TlInThF₆ (Pm) / HSE06 / unit cell volume: 167.8 Å³ / number of formula units Z: 1
Hf₄RhZn (P4/mmm) / optB86b-vdW / conventional cell volume: 113.1 Å³ / number of formula units Z: 1 / volume per atom: 18.86 Å³
AgCuSe4 (P212121) / rev-vdW-DF2 / conventional cell volume (Z = 4): 542.6 Å³
CaHSeI (Pmn2₁) / r2SCAN+rVV10 / volume of the conventional unit cell (Z = 2): 226.8 Å³
SrCaIrPtSn₄ (Amm2) / PBEsol / conventional cell volume: 367.9 Å³ / number of atoms in the cell: 16
Ti₄GeC₂Sb (P6̄m2) / optB88-vdW / unit cell volume (Z = 1): 114.0 Å³ / volume per atom: 14.25 Å³
PdSe (P42/mbc) / OFR2 / cell volume: 946.1 Å³ / number of atoms in the cell: 48
NiAuPd₂In₂ (P3m1) / PBEsol / unit-cell volume: 95.70 Å³ / number of atoms in the cell: 6
ScInAl2N4 (P3m1) / MACE-MPA-0+D3(BJ) (machine-learned potential) / unit-cell volume: 100.4 Å³ / number of formula units Z: 1
Sc₅SiSe₄S (C2/m) / MACE-MPA-0 (machine-learned potential) / volume of the unit cell (22 atoms): 476.3 Å³
HfGeS (P4/nmm) / PBEsol / unit cell volume: 101.1 Å³ / number of formula units Z: 2 / volume per atom: 16.85 Å³
Al₇P₄As₃ (Cm) / GFN1-xTB (tight binding) / volume of the unit cell (Z = 2): 600.6 Å³ / volume per atom: 21.45 Å³
BiScO₃ (R3m) / PBEsol / conventional cell volume (hexagonal axes, Z = 3): 216.1 Å³
LiCeF₄ (I4₁/a) / r2SCAN+U / unit-cell volume: 322.3 Å³ / number of atoms in the cell: 24
MgNi(OH)₆ (P1) / r2SCAN+rVV10 / volume of the conventional unit cell: 95.76 Å³ / number of atoms in the cell: 14
MgO (R3m) / PET-OMAD-S (machine-learned potential) / volume of the conventional unit cell (hexagonal axes): 215.4 Å³ / number of atoms in the cell: 18
KLiTl₂O₂ (Cm) / PBEsol / cell volume V: 252.3 Å³ / number of formula units Z: 2 / volume per atom: 21.03 Å³
InAl₄As₃Sb₂ (C2) / r2SCAN / unit-cell volume: 526.1 Å³ / number of formula units Z: 2
LiAg₃ (P6₃/mmc) / PET-OMat-S (machine-learned potential) / unit cell volume: 136.8 Å³ / number of atoms in the cell: 8 / volume per atom: 17.09 Å³
KNaSe (Pnma) / PBE / unit cell volume: 346.4 Å³ / number of atoms in the cell: 12
2H-ZnS / PET-OMat-S (machine-learned potential) / unit-cell volume (4 atoms): 80.91 Å³ / volume per atom: 20.23 Å³
TaCl₄ (C2/m) / PBE / volume of the unit cell: 629.2 Å³ / number of atoms in the cell: 20
Al₃InAs₄ (P4̄3m) / PBE / unit cell volume: 199.1 Å³ / number of formula units Z: 1
Zn₂SeS (P4̄m2) / PBEsol / volume of the unit cell: 82.78 Å³ / number of formula units Z: 1